Calculated properties

C12H12O2 [P21/c]
functional: r2SCAN+rVV10
atomic volume: 8 Å³/atom

TaB [Cmcm]
functional: DFT-PBEsol
wavenumber of the lowest-lying optical phonon at the Brillouin zone centre (negative if imaginary): 171.3 1/cm
EPC constant λ: 0.237
electron MFP at 300 K: 17.95 nm

CsCl-type RbBr [Pm-3m], CB electrons
functional: HSE06 with spin–orbit coupling
maximum S²σ/τ at 300 K: 2.3 ×10¹⁰ W/(m K² s)
maximum S²σ/τ at 600 K: 6.5 ×10¹⁰ W/(m K² s)
maximum S²σ/τ at 900 K: 12 ×10¹⁰ W/(m K² s)

NbPdAu [I4mm]
functional: DFT (r2SCAN)
heat of formation: -0.3 eV atom⁻¹